Computed values

| Compound | Space group | Method | Remark | Net moment per formula unit [μB] |
|---|---|---|---|---|
| Ba₃H₂Si₂O₆ | P3̄m1 | r2SCAN+rVV10 | - | 0.00 |
| NaBaVO₄ | Cc | r2SCAN+rVV10 | - | 0.00 |
| TiNiCo₂ | P4/mmm | r²SCAN | doubtful | 1.80 |
| VGaO3 | Cmcm | GGA-PBEsol | not the ground state | 2.00 |
| CsAgMg₂Te₃ | Ama2 | r2SCAN+rVV10 | - | 0.00 |
| Zr₄BN₃ | R3̄m | r²SCAN | - | 0.00 |
| SrAl₂ThO₆ | P4/mmm | r²SCAN | - | 0.00 |
| PtGe | P63/mmc | revTPSS | - | 0.00 |
| CdGaI₃ | R3̄ | r2SCAN+rVV10 | - | 0.00 |
| MnAg5 | Cmmm | HSE06 | another spin order may be lower | 4.65 |
| MnCoPdNi | Pmm2 | r²SCAN | another spin order may be lower | 6.81 |
| BaSbO₃ | I4/m | r²SCAN | - | 0.00 |